First-principles data

DFT (PBEsol) predicts that YK₂O₆I (space group No. 225) has a lowest optical phonon frequency at Γ (imaginary shown as negative) of 101.5 cm⁻¹, a direction-averaged optical dielectric constant of 3.723, a zero-frequency electronic refractive index (directional average) of 1.929 and a refractive index difference ne − no of 0.000.